Q: What does r2SCAN+rVV10 give for Sc2S3 (space group R-3)?
A: The cell volume (hexagonal axes, Z = 12) is 1282 Å³.

Task: estimate the SevenNet-l3i5 (machine-learned potential) result for MgV2S4 (space group C2/m, monoclinic).
Answer: unit cell volume 235.1 Å³ and number of formula units Z 2

Q: What does GGA-PBEsol give for LiBaP (space group Cmcm)?
A: The unit cell volume (Z = 4) is 296.1 Å³ and the volume per atom is 24.67 Å³.

Task: estimate the r²SCAN result for Ca2Ir2Al7Cd (space group P2/m, monoclinic).
Answer: volume of the conventional unit cell 232.5 Å³ and number of formula units Z 1

Q: What does MACE-MPA-0+D3(BJ) (machine-learned potential) give for scheelite-type HfSiO4 (space group I41/a)?
A: The unit cell volume (24 atoms) is 234.3 Å³.

Task: estimate the GGA-PBEsol result for LaLi3Al2 (space group P6/mmm).
Answer: unit cell volume (Z = 1) 122.9 Å³

Task: estimate the PBEsol+D3(BJ) result for Cs2Te (cesium telluride) (space group P63/mmc, hexagonal).
Answer: cell volume V 254.6 Å³, number of atoms in the cell 6 and volume per atom 42.44 Å³

Task: estimate the LDA result for Mo6C5 (space group C2/m).
Answer: volume of the unit cell 238.8 Å³, number of formula units Z 2 and volume per atom 10.85 Å³

Q: What does r²SCAN give for CuPdSe2 (space group Pmna, orthorhombic)?
A: The volume of the conventional unit cell is 171.1 Å³, the number of formula units Z is 2 and the volume per atom is 21.39 Å³.

Q: What does GGA-PBEsol give for chalcopyrite CdSiAs2 (space group I-42d)?
A: The volume of the unit cell (16 atoms) is 379.2 Å³.

Q: What does r2SCAN+rVV10 give for Ba2Cu2H5Br (space group P63/mmc, hexagonal)?
A: The unit cell volume is 366.0 Å³ and the number of atoms in the cell is 20.

Task: estimate the vdW-DF-cx result for rocksalt magnesium sulfide.
Answer: volume of the conventional unit cell (Z = 4) 141.0 Å³ and volume per atom 17.63 Å³